First-principles data

Cu2Sn3 in P63/mmc; DFT-r2SCAN; elastic constant (C11) 110 GPa; elastic constant (C12) 68.1 GPa; elastic constant (C13) 56.3 GPa; elastic constant (C33) 122 GPa; elastic constant (C44) 30.2 GPa
O24P6Ti3V2W in R3, no. 146; r2SCAN+U; elastic constant (C11) 225 GPa; elastic constant (C12) 113 GPa; elastic constant (C13) 96.1 GPa; elastic constant (C33) 169 GPa; elastic constant (C44) 70.3 GPa; elastic constant (C14) -2.8 GPa
CaSb3Se6 in P2_1/m, no. 11; r2SCAN+rVV10; elastic constant (C44) 11.5 GPa; elastic constant (C55) 9.0 GPa; elastic constant (C66) 19.2 GPa; elastic constant (C15) 1.3 GPa; elastic constant (C25) 3.2 GPa; elastic constant (C35) -0.3 GPa
Ag7Pd3 in C2/m, no. 12; DFT-r2SCAN; elastic constant (C11) 190 GPa; elastic constant (C12) 106 GPa; elastic constant (C13) 79.8 GPa; elastic constant (C22) 154 GPa; elastic constant (C23) 112 GPa; elastic constant (C33) 184 GPa
BaGa2Mg2N4 in Cm, no. 8; DFT-r2SCAN; elastic constant (C11) 214 GPa; elastic constant (C12) 79.5 GPa; elastic constant (C13) 79.7 GPa; elastic constant (C22) 256 GPa; elastic constant (C23) 80.9 GPa; elastic constant (C33) 213 GPa
La4Pt2Rh in C2/m, no. 12; DFT-r2SCAN; elastic constant (C44) 16.6 GPa; elastic constant (C55) 9.8 GPa; elastic constant (C66) 18.5 GPa; elastic constant (C15) 4.7 GPa; elastic constant (C25) -2.2 GPa; elastic constant (C35) 6.0 GPa
Al3Sr3Zn in C2/m, no. 12; DFT-r2SCAN; elastic constant (C44) 34.6 GPa; elastic constant (C55) 25.6 GPa; elastic constant (C66) 13.8 GPa; elastic constant (C15) 1.1 GPa; elastic constant (C25) 2.5 GPa; elastic constant (C35) -3.2 GPa
Co3Ni13 in Amm2, no. 38; DFT-r2SCAN; elastic constant (C44) 66.9 GPa; elastic constant (C55) 94.0 GPa; elastic constant (C66) 61.9 GPa
MnS2Se2V2 in C2/m, no. 12; DFT-r2SCAN; elastic constant (C46) -5.2 GPa
Te3Y2 in R-3, no. 148; r2SCAN+rVV10; elastic constant (C11) 62.3 GPa; elastic constant (C12) 19.3 GPa; elastic constant (C13) 22.9 GPa; elastic constant (C33) 61.9 GPa; elastic constant (C44) 23.7 GPa; elastic constant (C14) -1.2 GPa
BaBi2Pd2 in P2_1/m, no. 11; r2SCAN+rVV10; elastic constant (C11) 104 GPa; elastic constant (C13) 61.8 GPa; elastic constant (C23) 57.5 GPa; elastic constant (C33) 99.2 GPa
ScHf2 in C2/c; DFT-r2SCAN; elastic constant (C46) 0.8 GPa
Al2FeIr2MnV2 in P-4m2, no. 115; DFT-r2SCAN; elastic constant (C11) 397 GPa; elastic constant (C12) 122 GPa; elastic constant (C13) 163 GPa; elastic constant (C33) 368 GPa; elastic constant (C44) 138 GPa; elastic constant (C66) 94.0 GPa
LaO6TaTi in C2, no. 5; DFT-r2SCAN; elastic constant (C46) -8.0 GPa
TiCu4Al in Cmmm; DFT-r2SCAN; elastic constant (C44) 101 GPa; elastic constant (C55) 14.7 GPa; elastic constant (C66) 101 GPa
Ba2Cu2HfSe5 in C2/m, no. 12; r2SCAN+rVV10; elastic constant (C11) 77.2 GPa; elastic constant (C12) 39.4 GPa; elastic constant (C13) 42.7 GPa; elastic constant (C22) 115 GPa; elastic constant (C23) 23.6 GPa; elastic constant (C33) 80.7 GPa